Q: What does r2SCAN give for tetragonal LaPtGe (I4₁md)?
A: The clean-limit London penetration depth (r2SCAN) is 91 nm, the ξ_0 (clean limit, r2SCAN) is 40 nm, the r2SCAN superconducting gap anisotropy on the Fermi surface is 54 % and the r2SCAN product λ⟨ω²⟩ of EPC constant and mean square phonon frequency is 122 meV².